First-principles data

When Sr6CuGa (space group #38) is calculated with r2SCAN meta-GGA, the total magnetic moment per formula unit is 0.55 μB.

We ran GGA-PBEsol on PbRhF6 (space group R-3) (remark: another spin order may be lower) and found that its total magnetic moment per formula unit is 1.00 μB.

When Y4InN3 (space group #194) is calculated with r2SCAN meta-GGA, the total magnetic moment per formula unit is 0.00 μB.

When Hf8Zr8C12F9 (space group #164) is calculated with r2SCAN meta-GGA, the total magnetic moment per formula unit is 0.00 μB.

When Au2MnAl (space group P4/mmm) is calculated with r2SCAN meta-GGA, the total magnetic moment per formula unit is 0.00 μB.

When Na3LiPt2S6 (space group #12) is calculated with GGA-PBE, the total magnetic moment per formula unit is 0.00 μB.

When MgZnO2 (space group Pmc21) is calculated with HSE06 hybrid DFT, the total magnetic moment per formula unit is 0.00 μB.

We ran r2SCAN meta-GGA on rocksalt MnN and found that its total magnetic moment per formula unit is 0.00 μB.

We ran r2SCAN meta-GGA on TlSr2NiO5 (space group #123) and found that its total magnetic moment per formula unit is 0.00 μB.

We ran r2SCAN0 on K2Hf3O6(O2) (space group #2) and found that its total magnetic moment per formula unit is 0.00 μB.

When Al32Si15CTe16 (space group #81) is calculated with HSEsol, the total magnetic moment per formula unit is 0.00 μB.

We ran r2SCAN meta-GGA on Y3NiAlTe7 (space group #173) and found that its total magnetic moment per formula unit is 0.00 μB.

When SrCaCr(PO4)2 (space group #2) is calculated with r2SCAN+U, the total magnetic moment per formula unit is 0.00 μB.

When L21 Ni2ZrIn is calculated with r2SCAN meta-GGA, the total magnetic moment per formula unit is 0.00 μB.

When VO2F·H2O (space group Pc) is calculated with r2SCAN+D4, the total magnetic moment per formula unit is 0.00 μB.

When La4NiAu3Pb4 (space group #215) is calculated with r2SCAN meta-GGA, the total magnetic moment per formula unit is 0.00 μB.

We ran r2SCAN meta-GGA on Ca4Ta2O9 (space group #165) and found that its total magnetic moment per formula unit is 0.00 μB.

When Li3CaH5 (space group #63) is calculated with GGA-PBE, the total magnetic moment per formula unit is 0.00 μB.

When PtMo2O8 (space group P-3) is calculated with HSE06 hybrid DFT, the total magnetic moment per formula unit is 0.00 μB.

We ran r2SCAN+rVV10 on CaNiCo2O6 (space group #162) and found that its total magnetic moment per formula unit is 0.00 μB.

We ran r2SCAN meta-GGA on LaRh2As2 (space group #139) and found that its total magnetic moment per formula unit is 0.00 μB.

When PtMnFeO4 (space group #74) is calculated with r2SCAN meta-GGA (remark: another spin order may be lower), the total magnetic moment per formula unit is 0.99 μB.

When FeCu2PdN (space group #123) is calculated with GGA-PBE (remark: another spin order may be lower), the total magnetic moment per formula unit is 2.74 μB.

We ran r2SCAN meta-GGA on MnAg5Au6 (space group Immm) and found that its total magnetic moment per formula unit is 0.00 μB.